First-principles data

Compound; Symmetry; Case; Functional; Remark; Result
LiGdNiGe; F4̄3m; -; DFT (r2SCAN); -; electron band mass 0.67 m0
calcium magnesium metasilicate; C2/c; antisite silicon on the magnesium sublattice (SiMg); hybrid DFT (HSE06); further charges may be stable; "(2+/0) defect level above the top of the valence band 4.71 eV; (2+/0) defect level below the bottom of the conduction band 1.79 eV"
ZnInGaO4; R3m; Au on Zn's site; r²SCAN with HSE06 band edges; -; "N_unpaired (q = +2) 1; N_unpaired (q = +1) 0.00; N_unpaired (q = 0) 1; N_unpaired (q = -1) 0.00"
Ca2BeSi2O7; P-421m; -; DFT (r2SCAN); -; electronic part of the relative permittivity at the r²SCAN level 2.85
ordered AuIn₀.₅Ga₀.₅Te₂ (001) surface; I4̄; -; DFT (r2SCAN); -; surface ionization potential 5.66 eV
Fe₂Pd₉Zn; P4/mmm; -; DFT (r2SCAN); -; local magnetic moment on Fe 3.53 Bohr magnetons
Ag₂InF₅; Cmcm; p-type transport; HSE06+SOC; -; "thermopower at 600 K for a doping level of 1e+18 cm⁻³ 774 uV/K; thermopower at 600 K for a doping level of 1e+19 cm⁻³ 575 uV/K; thermopower at 600 K for a doping level of 1e+20 cm⁻³ 376 uV/K; thermopower at 600 K for a doping level of 1e+21 cm⁻³ 174 uV/K"
AgHgSBr; Pmma; -; hybrid DFT (HSE06); -; "clamped-ion dielectric permittivity ε(∞) 5.08; refractive index (RI) 2.25; optical birefringence 0.067; sub-bandgap reflectance 0.148; clamped-ion polarisability 14.3 Å³ per formula unit"
Rb₃Ca₂H₄F₃; Immm; -; r²SCAN shifted to the HSE06 gap; -; "photon energy at which the direct absorption coefficient reaches 1 μm⁻¹ 5.00 eV; calculated absorption onset energy minus bandgap 0.06 eV; photon energy at which the direct absorption coefficient reaches 10 μm⁻¹ 5.15 eV; coefficient of direct absorption for 589 nm light 0.00 per μm; ideal solar cell efficiency for a 0.5 μm thick absorber with direct absorption only 0.0 %"
C₆H₁₆Cl₂P₂Sn; P1̄; -; r²SCAN+rVV10; -; "elastic stiffness constant C44 8.0 GPa; elastic stiffness constant C55 9.5 GPa; elastic stiffness constant C66 5.4 GPa; elastic stiffness constant C14 0.9 GPa; elastic stiffness constant C15 0.7 GPa; elastic stiffness constant C16 -0.6 GPa"
NaFe6Ge6; Immm; -; DFT (r2SCAN); -; "modulus of rigidity (G) 82 GPa; modulus of elasticity 200 GPa"
V2Mo5; C2/m; (100) surface, 9.6 Å film; DFT-PBEsol; -; near-Fermi-level density of states (DOS, window half-width ≈ 0.2 eV) 0.907 states/eV per atom
MgCu₂In₂S₅; Cm; -; PET-OMat-S (machine-learned potential); -; formation energy per atom -0.67 eV/atom
silver dicyanamide; Pnma; -; r²SCAN+rVV10; -; electron band mass 0.77 m0
zinc oxide; -; sodium-sulfur pair (NaZn–SO); hybrid DFT (HSE06); shallow levels aren't counted; q_min (most negative stable charge) -1 e
AcFeTcO₆; P312; -; hybrid DFT (HSE06); -; "largest absolute integrated magnetization in any Fe atomic sphere 4.02 Bohr magnetons; largest absolute integrated magnetization in any Tc atomic sphere 0.54 Bohr magnetons"
Ti₃Cu₂; I4/mmm; -; DFT (r2SCAN); -; "mass per unit volume 6.04 g cm⁻³; decomposition energy ΔE_d (compound minus competing phases) 36 meV atom⁻¹; E_coh per atom 4.46 eV/atom; density of states at the Fermi level 0.74 per eV per atom"
P4/nmm LaOCl(001) on Fm-3m Ir(100); -; -; r²SCAN+rVV10; this method missed its lab check; film electronic permittivity (out-of-plane) 3.95
YbFe₂Si₂; I4/mmm; -; DFT (r2SCAN); -; N(E_F) including spin-orbit coupling 1.45 per eV per atom
Ca4RuN4; P-1; -; DFT (r2SCAN); -; E_g (r2SCAN, no SOC) 0.09 eV
Ti4GaN2; Cmcm; double counting: fixed, bands: r2scan, kelvin: 600; r²SCAN+DMFT at 600 K with a fixed double counting; -; smaller of the magnetic-ion shares of the valence and conduction band edge states in DMFT, taken as 0 when no gap exists or a wide band sets it 0.00 %
Hf₃C₂; Fddd; -; DFT (r2SCAN); -; "Hf 5d PDOS at E_F (states/eV/Hf atom) 0.39; C 2p PDOS at E_F (states/eV/C atom) 0.063"
AgCuF6; P312; at 600 K; DFT (r2SCAN); -; "κ_L,a 3.4 W m-1 K-1; lattice contribution to the b-axis thermal conductivity 3.4 W m-1 K-1; LTC along the c-axis 5.8 W m-1 K-1"
Li₃UN₃; Pm3̄m; elements: metals; hybrid DFT (HSE06); -; lowest E_f (antisite pair) 6.03 eV